Simulation summary

According to r²SCAN + SOC, C17H14NOP (P-1) has a valence-band spin splitting of 0.00 meV, a valence-band spin-splitting strength α_v of 0.00 eV Å, a spin-orbit-induced spin splitting in the conduction band of 0.00 meV and a conduction-band spin-splitting coefficient α of 0.00 eV Å.

According to r²SCAN + SOC, monoclinic PbCdI₄ (C2/m) has a valence-band spin splitting of 0.00 meV, a valence-band spin-splitting strength α_v of 0.00 eV Å, a spin-orbit-induced spin splitting in the conduction band of 0.00 meV and a conduction-band spin-splitting coefficient α of 0.00 eV Å.